First-principles data

crystal & symmetry & theory & result \\
\hline
CsVTeO₆ & C2, no. 5 & r²SCAN & conventional cell volume 1024 Å³; number of formula units Z 8 \\
BiIn2GaO6 & R3 & MACE-MPA-0 (machine-learned potential) & conventional cell volume (hexagonal axes, 30 atoms) 398.5 Å³; volume per atom 13.28 Å³ \\
Cd₅STe₄ & I4̄, no. 82 & HSE06 & conventional cell volume 662.1 Å³; number of formula units Z 2 \\
ZnGeO₂ & Cmc2₁, no. 36 & vdW-DF-cx & conventional cell volume 186.7 Å³; number of atoms in the cell 16 \\